We ran r2SCAN on SnPt14Pd in Amm2 and found that its electric field gradient (EFG) Vzz at palladium nuclei is 4.65 ×10²¹ V/m², its η of the EFG at Pd is 0.27, its absolute value of the nuclear quadrupole coupling constant of palladium is 74.2 MHz, its maximum palladium nuclear quadrupole resonance (NQR) frequency is 22.0 MHz and its electric field gradient (EFG) Vzz at tin nuclei is 0.36 ×10²¹ V/m².
When AgTiHf in P4/nmm is calculated with r2SCAN, the electric field gradient (EFG) Vzz at hafnium nuclei is 1.28 ×10²¹ V/m², the η of the EFG at Hf is 0.24, the absolute value of the nuclear quadrupole coupling constant of hafnium is 104 MHz, the maximum hafnium nuclear quadrupole resonance (NQR) frequency is 22.3 MHz, the electric field gradient (EFG) Vzz at titanium nuclei is 3.46 ×10²¹ V/m² and the η of the EFG at Ti is 0.03.
When C18H16FNO in P2_1 is calculated with r²SCAN+rVV10, the electric field gradient (EFG) Vzz at oxygen nuclei is -23.2 ×10²¹ V/m², the η of the EFG at O is 0.84, the absolute value of the nuclear quadrupole coupling constant of oxygen is 14.4 MHz, the maximum oxygen nuclear quadrupole resonance (NQR) frequency is 3.90 MHz, the electric field gradient (EFG) Vzz at nitrogen nuclei is -13.5 ×10²¹ V/m² and the η of the EFG at N is 0.70.
When Y6As2P3Te in C2/m is calculated with r2SCAN, the electric field gradient (EFG) Vzz at arsenic nuclei is -0.43 ×10²¹ V/m², the η of the EFG at As is 0.92, the absolute value of the nuclear quadrupole coupling constant of arsenic is 3.26 MHz, the maximum arsenic nuclear quadrupole resonance (NQR) frequency is 1.85 MHz, the electric field gradient (EFG) Vzz at tellurium nuclei is 1.65 ×10²¹ V/m² and the η of the EFG at Te is 0.71.
We ran r²SCAN+rVV10 on NaBr3 in Pnma and found that its electric field gradient (EFG) Vzz at sodium nuclei is 0.84 ×10²¹ V/m², its η of the EFG at Na is 0.36, its absolute value of the nuclear quadrupole coupling constant of sodium is 2.11 MHz and its maximum sodium nuclear quadrupole resonance (NQR) frequency is 1.08 MHz.
When NiFe3 in I4/mmm is calculated with r2SCAN, the electric field gradient (EFG) Vzz at nickel nuclei is 1.70 ×10²¹ V/m², the η of the EFG at Ni is 0.00, the absolute value of the nuclear quadrupole coupling constant of nickel is 6.66 MHz and the maximum nickel nuclear quadrupole resonance (NQR) frequency is 3.33 MHz.
When Cd5O6H2 in P-3m1 is calculated with r²SCAN+rVV10, the electric field gradient (EFG) Vzz at hydrogen nuclei is 4.45 ×10²¹ V/m², the η of the EFG at H is 0.00, the absolute value of the nuclear quadrupole coupling constant of hydrogen is 0.308 MHz and the maximum hydrogen nuclear quadrupole resonance (NQR) frequency is 0.231 MHz.
When InZn2Sr4 in R-3m is calculated with r2SCAN, the electric field gradient (EFG) Vzz at zinc nuclei is -0.40 ×10²¹ V/m², the η of the EFG at Zn is 0.00, the absolute value of the nuclear quadrupole coupling constant of zinc is 1.17 MHz, the maximum zinc nuclear quadrupole resonance (NQR) frequency is 0.350 MHz, the electric field gradient (EFG) Vzz at indium nuclei is -0.63 ×10²¹ V/m² and the η of the EFG at In is 0.00.
We ran r2SCAN on MnVTa2 in P4/mmm and found that its electric field gradient (EFG) Vzz at tantalum nuclei is 7.54 ×10²¹ V/m², its η of the EFG at Ta is 0.86, its absolute value of the nuclear quadrupole coupling constant of tantalum is 578 MHz, its maximum tantalum nuclear quadrupole resonance (NQR) frequency is 114 MHz, its electric field gradient (EFG) Vzz at vanadium nuclei is -0.88 ×10²¹ V/m² and its η of the EFG at V is 0.00.
When M'-TaHoO4 is calculated with r2SCAN, the electric field gradient (EFG) Vzz at tantalum nuclei is -30.2 ×10²¹ V/m², the η of the EFG at Ta is 0.21, the absolute value of the nuclear quadrupole coupling constant of tantalum is 2318 MHz and the maximum tantalum nuclear quadrupole resonance (NQR) frequency is 495 MHz.
We ran r2SCAN on Ga4PtNi3 in R3 and found that its electric field gradient (EFG) Vzz at nickel nuclei is 0.67 ×10²¹ V/m², its η of the EFG at Ni is 0.91, its absolute value of the nuclear quadrupole coupling constant of nickel is 2.63 MHz and its maximum nickel nuclear quadrupole resonance (NQR) frequency is 1.48 MHz.
When PdMg2La in Cmcm is calculated with r2SCAN, the electric field gradient (EFG) Vzz at lanthanum nuclei is 5.41 ×10²¹ V/m², the η of the EFG at La is 0.26, the absolute value of the nuclear quadrupole coupling constant of lanthanum is 27.0 MHz, the maximum lanthanum nuclear quadrupole resonance (NQR) frequency is 5.74 MHz, the electric field gradient (EFG) Vzz at magnesium nuclei is -0.62 ×10²¹ V/m² and the η of the EFG at Mg is 0.53.